[r²SCAN with HSE06 band edges] xenotime O4PTb, Zr at the Tb position: free-to-bound emission linewidth at room temperature (hole capture in charge state 0) = 0.70 eV
[r²SCAN+U+rVV10] Cl6KMnTl2 [No. 2]: depth of the other spin channel's band edge below the valence band maximum = 0.09 eV, CBM offset between the two spin channels = 2.43 eV
[r2SCAN meta-GGA] AgF6Se [No. 225]: DOS(EF) = 0.16 per eV per atom
[DFT (PBEsol)] Ge3Si2Sn [No. 8], -2% isotropic strain within the (001) plane: frequency of the lowest Γ-point optical mode (negative values denote imaginary frequencies) = 54.86 cm^-1
[r²SCAN+rVV10 shifted to the HSE06 gap] AsCs [No. 189]: refractive index n (λ → ∞) = 2.43, optical permittivity ε_opt = 5.90, real part of the complex refractive index at 589 nm = 2.64, Δn (long-wavelength limit) = 0.048, optical anisotropy Δn (589 nm) = 0.166, lowest photon energy with direct absorption coefficient α_dir ≥ 1 μm⁻¹ = 1.32 eV
[r2SCAN meta-GGA] AlGa2Ge2RhSc3 [No. 38]: ΔEf = -0.88 eV per atom
[r2SCAN meta-GGA] RuZn3 [No. 139]: Néel temperature TN = 209 K, T_ord (mean field) = 368 K, Curie–Weiss temperature = 293 K
[r2SCAN meta-GGA] AgCu2S4Ta [No. 121]: effective mass of electrons = 0.56 m_0